DFT results

We ran r2SCAN on the Nb-Pd-Pt compound Nb₆PdPt [#139] and found that its volume of the conventional unit cell (Z = 2) is 276.6 Å³ and its volume per atom is 17.29 Å³.
When BeP2O6 [Fdd2] is calculated with PBE0, the volume of the conventional unit cell (Z = 8) is 907.9 Å³.
We ran r2SCAN on hafnium germanide (Hf₂Ge) [#189] and found that its volume of the conventional unit cell (Z = 3) is 174.8 Å³.
We ran MACE-MPA-0 (machine-learned potential) on the Zr-V-Mo-Ir compound Zr₄VMo₅Ir₂ [#38] and found that its volume of the conventional unit cell is 423.1 Å³ and its number of atoms in the cell is 24.
We ran PBEsol on the Ni-Ag-Cu compound Ni₃AgCu₂ [#156] and found that its volume of the conventional unit cell (6 atoms) is 70.91 Å³.
We ran SevenNet-l3i5 (machine-learned potential) on strontium sulfite (SrSO₃) [#11] and found that its volume of the conventional unit cell (Z = 2) is 148.7 Å³.
When magnesium aluminum hafnium oxide (MgAl₂HfO₆) [#155] is calculated with MACE-MPA-0 (machine-learned potential), the volume of the conventional unit cell (hexagonal axes, 30 atoms) is 289.0 Å³ and the volume per atom is 9.634 Å³.
When K3Na3VBr8 [R-3m] is calculated with r2SCAN+U+rVV10, the volume of the conventional unit cell (hexagonal axes) is 1389 Å³, the number of formula units Z is 3 and the volume per atom is 30.86 Å³.